- MnTi₂S₆ in P-3m1: r2SCAN+rVV10 K0 41 GPa
- Zr₃GeCN in P-3m1: DFT-r2SCAN K0 181 GPa
- Ba₃SrAu₂O₄Cl₂ in Cm: DFT-PBEsol K0 48 GPa
- Sr2Zn15Al2 in R-3m: DFT-r2SCAN K0 74 GPa
- K₇Ba₅Cu₇O₁₂ in Cm: r2SCAN+U K0 49 GPa
- RhAg₈ in I4/mmm: DFT-r2SCAN K0 115 GPa
- SrHfN2 in P4/nmm: DFT-r2SCAN K0 122 GPa
- ZrPd4Au4 in I4/mmm: DFT-r2SCAN K0 166 GPa